First-principles data

Compound; Space group; System; Method; Mean lattice thermal conductivity at 300 K by the Boltzmann equation in a learned potential, with one element's mass changed [W/(m K)]; Lattice thermal conductivity in its best direction at 300 K by the Boltzmann equation in a learned potential, with one element's mass changed [W/(m K)]; Lattice thermal conductivity in its worst direction at 300 K by the Boltzmann equation in a learned potential, with one element's mass changed [W/(m K)]; Ratio of the best direction's lattice thermal conductivity to the worst's at 300 K by the Boltzmann equation in a learned potential, with one element's mass changed; Mean lattice thermal conductivity with one isotope of each element at 300 K by the Boltzmann equation in a learned potential, with one element's mass changed [W/(m K)]; Mean width of the phonons, as a share of their frequency, at 300 K by the Boltzmann equation in a learned potential, with one element's mass changed [%]
ordered BeSe0.8S0.2; I-4m2, No. 119; temperature: 300, mass of: Be, mass: 65.4; Boltzmann equation in PET-MAD, on a structure that the potential relaxed and DFT didn't, with Be's mass set to 65.4; 31.62; 35.47; 23.92; 1.48; 32.67; 0.62